Q: What does r²SCAN give for magnesium tin oxide (Mg6Sn2O) in P-3m1?
A: The unit-cell volume is 171.2 Å³ and the number of formula units Z is 1.

Task: estimate the MACE-MPA-0 (machine-learned potential) result for SrB2PbO6 in R-3.
Answer: cell volume (hexagonal axes) 394.4 Å³ and number of formula units Z 3

Task: estimate the PBEsol+U result for tetragonal LaVO4 in I41/amd.
Answer: volume of the conventional unit cell (24 atoms) 359.2 Å³

Q: What does LDA give for SnGe3Se4 in Pm?
A: The unit cell volume is 181.4 Å³ and the number of formula units Z is 1.

Q: What does r²SCAN give for magnesium manganese platinum oxide (MgMnPtO6) in P-31c?
A: The unit-cell volume is 175.7 Å³ and the number of formula units Z is 2.

Q: What does r2SCAN+D3(BJ)-ATM give for ZnGeO3 in Amm2?
A: The unit cell volume is 140.8 Å³, the number of formula units Z is 2 and the volume per atom is 14.08 Å³.

Q: What does SOGGA give for barium molybdenum oxide (BaMo2O6) in P-31m?
A: The unit-cell volume (Z = 1) is 134.5 Å³.

Q: What does HSE06 give for SnNi2Se2S in C2/m (remark: doubtful: it relaxed to a cell whose proportions differ from the given one's by over 8%)?
A: The conventional cell volume (Z = 4) is 463.4 Å³.

Q: What does PET-OMAD-S (machine-learned potential) give for tin hafnium oxide (SnHfO4) in P-421m?
A: The cell volume V is 147.6 Å³, the number of atoms in the cell is 12 and the volume per atom is 12.30 Å³.

Q: What does r²SCAN give for scandium platinum germanide (Sc3PtGe3) in C2/m?
A: The cell volume (28 atoms) is 517.2 Å³ and the volume per atom is 18.47 Å³.

Task: estimate the HSE06 result for hafnium nitride (HfN) in P-62m.
Answer: cell volume 76.44 Å³ and number of atoms in the cell 6

Q: What does PBEsol give for the Pd-Rh-Pt compound PdRh2Pt in I-4m2?
A: The unit-cell volume is 113.0 Å³ and the number of atoms in the cell is 8.

Task: estimate the PBEsol, at 300 K with vibrations, on the crystal relaxed again in that result for B2 TmZn.
Answer: cell volume 41.86 Å³ and number of formula units Z 1

Q: What does r2SCAN+rVV10 give for BNH3F3 in Pbca?
A: The unit cell volume is 553.6 Å³, the number of formula units Z is 8 and the volume per atom is 8.650 Å³.

Task: estimate the r2SCAN+U result for lithium chromium vanadium fluoride (LiCrVF6) in P-31c.
Answer: unit cell volume (Z = 2) 195.3 Å³ and volume per atom 10.85 Å³

Q: What does r²SCAN give for Ni5RhIn3PbSn2 in Pmm2?
A: The volume of the conventional unit cell is 212.6 Å³ and the number of atoms in the cell is 12.